DFT-PBEsol run on uranium vanadium oxide UV2O6 (C2/m, no. 12) finished: volume of the unit cell (Z = 2) = 209.1 Å³, volume per atom = 11.62 Å³
DFT (LDA) run on Sc-Al compound Sc2Al (P63/mmc, no. 194) finished: volume of the unit cell = 119.5 Å³, number of formula units Z = 2, volume per atom = 19.92 Å³
DFT-r2SCAN run on calcium iron iridium germanide CaFeIrGe2 (I-4m2, no. 119) (remark: doubtful) finished: volume of the unit cell = 175.8 Å³, number of atoms in the cell = 10
GFN1-xTB (tight binding) run on Sn8Ge7C (F-43m, no. 216) finished: volume of the unit cell = 1661 Å³, number of formula units Z = 4
rSCAN run on rubidium bismuth sulfide RbBiS2 (R-3m, no. 166) finished: volume of the unit cell (hexagonal axes) = 345.6 Å³, number of formula units Z = 3
DFT-r2SCAN run on copper chromium telluride Cu3Cr4Te8 (Imm2, no. 44) finished: volume of the unit cell = 729.3 Å³, number of atoms in the cell = 30, volume per atom = 24.31 Å³
PET-MAD-S 1.6 (machine-learned potential) run on cubic MoSrO3 (Pm-3m, no. 221) finished: volume of the unit cell (Z = 1) = 62.59 Å³
DFT-r2SCAN run on lithium vanadium molybdenum oxide LiVMoO4 (Imma, no. 74) finished: volume of the unit cell (Z = 4) = 293.2 Å³